Calculated properties

Ca2CdO3 (Immm, No. 71) | r2SCAN | volume per atom 13 Å^3/atom
Tb12P3Se10 (R-3m, No. 166) | r2SCAN | transparency bandwidth above the lowest plasmon energy 0.00 eV | spectral width of the hyperbolic region 0.00 eV | chroma in the L*a*b* color space 20 | lightness in CIE L*a*b* colour space 44 | a* 15 | b* value -13
tungsten(IV) telluride (Pmn2_1, No. 31), at T = 300 K | r²SCAN+rVV10 | median mean free path of heat-carrying phonons 69 nm | median group velocity of heat-carrying phonons 2.0 km/s | median relaxation time of heat-carrying phonons 26 ps
CrNi4(110) surface (I4/m, No. 87), 3.9 Å thin film | optB88-vdW (remark: doubtful: it includes the strain energy of another functional's geometry) | surface energy per unit area 3.0 J m⁻²